DFT results

| Compound | Symmetry | Case | Functional | Remark | Result |
|---|---|---|---|---|---|
| AlSiS₃ | P-31m, No. 162 | - | r2SCAN+rVV10 | - | average Al Bader charge 2.33 e; average Si Bader charge 1.99 e; average S Bader charge -1.44 e |
| AlGaSc₂N₄ | P2/m, No. 10 | - | TM | - | harmonic mean of the directional hole effective masses 0.555 mₑ |
| PtLa₂Ge₃ | P6/mmm, No. 191 | - | r2SCAN meta-GGA | - | density 8.25 g cm⁻³; energy above the lowest-energy combination of other phases -28 meV/atom; cohesive energy (E_coh) 5.25 eV per atom; DOS(EF) 0.41 per eV per atom |
| In₂AuPd | P-3m1, No. 164 | biaxial ε∥ = +3%, (0001) plane | DFT (PBEsol) | - | frequency of the lowest Γ-point optical mode (negative values denote imaginary frequencies) 78.31 cm⁻¹ |
| NdTeCl | P4/nmm, No. 129 | - | HSE06 hybrid DFT | - | undoped Seebeck coefficient at 600 K -42 μV K⁻¹; undoped Seebeck coefficient at 900 K -67 μV K⁻¹ |
| Sr2RhTiO6 | Fm-3m | - | r2SCAN meta-GGA | - | imaginary part of the dielectric constant due to interband transitions at 0.5 eV 1.0; imaginary part of the dielectric constant due to interband transitions at 0.75 eV 0.21; imaginary part of the dielectric constant due to interband transitions at 1 eV 0.06; imaginary part of the dielectric constant due to interband transitions at 1.25 eV 0.03; imaginary part of the dielectric constant due to interband transitions at 1.5 eV 0.04; imaginary part of the dielectric constant due to interband transitions at 2 eV 0.57 |
| Ba4YU3O12 | C2/m | - | r2SCAN+U | - | DOS effective mass md* of the conduction band 4.0 mₑ; conduction-band effective DOS at 300 K 2e+20 per cm³; CB1–CB2 separation within the CBM spin channel 0.00 eV; energy distance to the bottom of the conduction band of opposite spin 0.26 eV; hole effective mass mh* 10 mₑ; density-of-states mass md* for holes 6.3 mₑ |
| HfTiO4 | P-1 | Hf vacancy, in the growth that favours it most | r2SCAN with HSE06 band edges | - | formation energy in the +4 charge state with the Fermi level at the valence band maximum 4.15 eV; formation energy in the +3 charge state with the Fermi level at the valence band maximum 4.02 eV; formation energy in the +2 charge state with the Fermi level at the valence band maximum 4.77 eV; formation energy in the +1 charge state with the Fermi level at the valence band maximum 5.55 eV; formation energy in the -1 charge state with the Fermi level at the valence band maximum 8.39 eV; formation energy in the -2 charge state with the Fermi level at the valence band maximum 10.47 eV |
| Ge₆SiO₈ | F-43m, No. 216 | (110) slab | band alignment in G0W0 (on r2SCAN's bands) | the crystal distorts in a learned potential | surface G0W0 ionization potential 7.56 eV; surface EA (G0W0) 3.36 eV; G₀W₀ VBO for holes coming from rutile TiO₂ -0.61 eV; G0W0 quasiparticle barrier height min(Φe, Φh) from TiO₂ (rutile) -0.61 eV; G0W0 conduction band offset at the most stable surface relative to rutile TiO₂ 1.43 eV |
| Ag₃PdSr₂ | Pmm2, No. 25 | - | r2SCAN meta-GGA | - | Sr 4d partial density of states at the Fermi level per eV per Sr atom 0.43; Pd 4d partial density of states at the Fermi level per eV per Pd atom 0.16; Ag 4d partial density of states at the Fermi level per eV per Ag atom 0.033 |
| La3AgO6 | P2/m | - | r2SCANh | - | εs 18 |
| TiCu2 | P6/mmm | - | HSEsol | - | mean density of states in a window of roughly ±0.2 eV centred on EF 0.546 states/eV per atom; mean Fermi speed 5.252 10⁵ m/s |
| Pd₂LaSrAs₂ | P-3m1, No. 164 | - | r2SCAN meta-GGA | - | real part ε1 of the complex permittivity for 633 nm light 4.1; imaginary part of the dielectric function at 633 nm 8.9 |
| C₂₆H₂₆Cd₂N₄O₁₀ | P-1, No. 2 | - | r2SCAN+rVV10 | - | elastic shear modulus 7.0 GPa; E 18.4 GPa; Poisson ratio 0.32; density 1.99 g cm⁻³; B 13.9 GPa; universal anisotropy index A^U 5.1 |
| SrTe₂ | I4/mcm, No. 140 | - | r2SCAN+rVV10 | - | elastic shear modulus 22.7 GPa; E 56.5 GPa; Poisson ratio 0.25; density 5.51 g cm⁻³; B 36.4 GPa; universal anisotropy index A^U 0.98 |
| Ga₄Ba₂SeS₃Te₄ | Pm, No. 6 | - | PET-MAD-S 1.6 (machine-learned potential) | - | modulus of rigidity (Hill average) 15.55 GPa; aggregate Young's modulus Y (VRH) 39.30 GPa; largest normal-mode wavenumber at the simulation cell's Brillouin-zone center 352.0 cm⁻¹; ΔH_mix relative to BaGa₂Se₂Te₂ (Cccm) and BaGa₂S₂Te₂ (Cccm) -0.081 meV/atom; Poisson's ratio (Hill) 0.264; polycrystalline longitudinal sound velocity 3.233 km/s |
| AuS | C2/m | - | r2SCAN + SOC | - | valence-band spin-splitting energy 0.00 meV; spin-splitting parameter α of the valence band 0.00 eV Å; conduction-electron spin splitting 0.00 meV; CB spin-splitting coefficient α 0.00 eV Å |
| a-Si-Ca-La-O-N (cation ratio Si:Ca:La = 65:19:16, N/(N+O) = 0.38) | - | - | r2SCAN meta-GGA | a learned potential made the glass | total dielectric constant (electronic + ionic) 11.485 |
| GaNiSi | P4/nmm, No. 129 | - | r2SCAN meta-GGA | - | unscreened plasma frequency 7.20 eV; RMS Fermi velocity 9.68 ×10⁵ m/s; figure of merit ρ0λ 9.65 ×10⁻¹⁶ Ω m²; smallest principal plasma frequency 6.55 eV; largest principal plasma frequency 7.50 eV; resistivity–mean free path product along the best axis 8.88 ×10⁻¹⁶ Ω m² |
| ZrP₂Se₇ | Fddd, No. 70 | - | r2SCAN+rVV10 | - | ΔE(VB1–VB2) 0.11 eV |
| Ti2CuSn | I4/mmm | - | r2SCAN meta-GGA | - | density 6.94 g cm⁻³; energy above the lowest-energy combination of other phases 20 meV/atom; cohesive energy (E_coh) 4.43 eV per atom; DOS(EF) 0.28 per eV per atom |
| InP | - | C–Zn complex (CP–ZnIn) | r2SCAN meta-GGA | - | complex binding energy for C(P)⁻¹ + Zn(In)⁻¹ ⇌ (C(P)–Zn(In))⁻² (positive if bound) -0.56 eV |
| NpSc₃Tl₄Te₈ | R-3m, No. 166 | - | r2SCAN+rVV10 | - | average volume per atom 32 Å³ per atom |
| Pt₂CaSi₂ | I4/mmm, No. 139 | - | r2SCAN meta-GGA | - | Pt 5d orbital occupancy per atom 9.1; occupied Pt 5d band center relative to the Fermi level -4.34 eV; Si 3p orbital occupancy per atom 3.1; occupied Si 3p band center relative to the Fermi level -4.27 eV |